First-principles data

(N2)(S8)2(AsNS2Cl2)(S2Cl2) (P1) | r2SCAN+D4 | formation energy from the elements: -0.05 eV/atom